compound; symmetry; system; functional; remark; result; experiment
Ge7C; Cm; -; GFN1-xTB (tight binding); -; lowest optical phonon at the zone centre (negative if imaginary) -114.1 cm⁻¹; -
Ba2La2Cu2Ti2O11; P4/mmm; -; r2SCAN+U; -; calculated band gap 1.16 eV; -
BaMgS2; Pmmn; -; PBEsol; -; "hole mass (harmonic mean over directions) 0.565 m_e; shear modulus (Hill average) 26.93 GPa; Young's modulus (Hill average) 69.11 GPa; Poisson's ratio (Hill average) 0.283; longitudinal speed of sound in a polycrystal 4.843 km/s"; -
AuOF; R-3; S on F's site, in equilibrium with the phases into which the crystal would decompose; r2SCAN with HSE06 band edges; -; "formation energy with Fermi level at valence band top (charge +1) 4.36 eV; formation energy with Fermi level at valence band top (charge 0) 5.70 eV; formation energy with Fermi level at valence band top (charge -1) 8.77 eV"; -
Nb3B2(111) (P4/mbm)/BaGeO3(001) (P212121) interface; -; -; r2SCAN+rVV10; this method failed a lab check: work of separation; work of separation 1.89 J/m²; -
LiAuO2; Cmcm; -; r2SCAN; -; formation energy -0.84 eV per atom; -
Li2ZnSnS3Se; P1; -; r2SCAN; -; hole mass (harmonic mean over directions) 0.598 m_e; -
Ti2S3; C2/c; -; r2SCAN; -; net magnetic moment 0.00 μB per atom; -
Co3Ga2Al; P4/mmm; (1 1 0) slab, 8.0 Å thick layer; r2SCAN+rVV10; -; work function 5.01 eV; -
ZnNi9O10; P-1; at 600 K; r2SCAN+U; -; "median free path (heat carriers) 36 nm; median speed (heat carriers) 3.6 km/s; median lifetime (heat carriers) 8.5 ps"; -
melt-quenched amorphous Si0.54Y0.34Al0.12O1.138N0.421; -; -; HSE06; a learned potential made the glass; calculated gap with tail states 4.560 eV; -
W2Ag2CuAl3; P4mm; -; PET-MAD-S 1.6 (machine-learned potential); -; "shear modulus (Hill average) 56.88 GPa; Young's modulus (Hill average) 152.8 GPa; elastic constant C11 228.0 GPa; elastic constant C12 162.5 GPa; elastic constant C13 111.7 GPa; elastic constant C33 239.2 GPa"; -
Pt2Ni; P-3m1; -; r2SCAN+SOC; -; calculated band gap 0.00 eV; -
V4CP2; P-62m; -; r2SCAN; metallic, and in good metals electrons carry most of the heat; "bulk over shear modulus 1.69; longitudinal sound speed 8.39 km/s; transverse sound speed 4.83 km/s; mean sound speed 5.36 km/s; Debye temperature 703 K; minimum lattice thermal conductivity 1.9 W/(m K)"; -
zircon (ZrSiO4); -; N_O; PBE0; -; "transition level above valence band (+2/+1) 1.56 eV; transition level above valence band (+1/0) 1.84 eV; transition level above valence band (0/-1) 2.87 eV"; -
NbMn3Pd12; P4/mmm; -; r2SCAN; -; bulk modulus 167 GPa; -
Fe6AlGe; P4/mmm; -; r2SCAN; -; formation energy -0.13 eV per atom; -
Cs2HBO2; Cmc21; -; r2SCAN; -; r2SCAN gap without the coupling 4.23 eV; -
CrFeCo6; P-6m2; -; r2SCAN; -; formation energy 0.12 eV per atom; -
CaLa2FeO6; P-1; -; r2SCAN+U; -; distance to the next valence band of its spin 0.45 eV; -
HfRh4Al3; R-3m; (0001) slab, top layer Rh, then Al, Rh and Hf; r2SCAN; -; work function 4.54 eV; -
Al on top of H-terminated diamond(111); -; -; r2SCAN with HSE06 band edges; this method failed its lab check; "electron barrier 4.81 eV; hole barrier 0.49 eV"; -
B2 TlCl; -; -; r2SCAN+rVV10 shifted to the HSE06 gap; -; "refractive index at long wavelengths 2.29; electronic permittivity 5.24; refractive index at 589 nm 2.42; onset of direct absorption at 1 per μm 2.75 eV; calculated onset above band gap 0.02 eV; onset of direct absorption at 10 per μm 4.06 eV"; refractive index 2.247 (cubic, at 589 nm), electronic permittivity 5.1 (CsCl type, infrared reflectivity oscillator fit)
Ag5AuIn2; Pbam; -; r2SCAN; -; "states at the Fermi level per eV per atom of its element (Ag 4d) 0.045; states at the Fermi level per eV per atom of its element (Au 5d) 0.073; states at the Fermi level per eV per atom of its element (In 5s) 0.11; states at the Fermi level per eV per atom of its element (In 5p) 0.51"; -
RbSn2Cl5; I4/mcm; electrons; HSE06+SOC; -; "highest power factor over relaxation time (300 K) 19 ×10¹⁰ W/(m K² s); highest power factor over relaxation time (600 K) 39 ×10¹⁰ W/(m K² s); highest power factor over relaxation time (900 K) 56 ×10¹⁰ W/(m K² s)"; -
Mg3FeO4; I4/mcm; -; r2SCAN+U; -; energy above competing phases 13 meV/atom; -
Cs6MgGe6Si2; Fmm2; -; HSE06; -; formation energy -0.19 eV per atom; -
SrPt2Zn2; I4/mmm; -; r2SCAN; -; "electrons per atom (filled shells, Pt 5d) 9.4; band centre from the Fermi level (filled shells, Pt 5d) -3.06 eV; electrons per atom (filled shells, Zn 3d) 10; band centre from the Fermi level (filled shells, Zn 3d) -7.25 eV"; -
NiPd3Pt4; C2/m; -; r2SCAN; -; net magnetic moment 0.36 μB per atom; -
Ca2CoNbO6; P21/m; -; r2SCAN+U; -; calculated least direct gap 1.89 eV; -
Ta3NbGa2B2; P3m1; -; r2SCAN; -; "permittivity at 633 nm (ε1) 6.0; permittivity at 633 nm (ε2) 18"; -
FeCmTeO6; P-31c; -; HSE06; -; "sizes of the largest moments within atomic spheres (Cm) 6.48 μB; sizes of the largest moments within atomic spheres (Fe) 4.06 μB"; -